Calculated properties

Q: What does self-consistent phonons (a learned potential corrected by r2SCAN, on DFT's structure as the potential relaxed it when warm) give for AcMgGeH (space group P-6m2) (temperature: 300)?
A: The lowest static phonon frequency in the supercell at 300 K (SCPH, r2SCAN-corrected potential) is 46 1/cm, the static frequency of the softest cell-doubling mode at 300 K (SCPH, r2SCAN-corrected potential) is 63 1/cm, the static frequency of the lowest Γ-point optical phonon at 300 K from SCPH with an r2SCAN-corrected potential is 69 1/cm, the lowest optical ω_static(Γ), if polar (SCPH, 300 K, r2SCAN-corrected MLP) is 69 1/cm, the vibrational anharmonicity σ at 300 K calculated by SCPH with an r2SCAN-corrected machine-learning force field is 0.27 and the equilibrium volume at 300 K (SCPH, r2SCAN-corrected MLIP) is 20.87 Å³ per atom.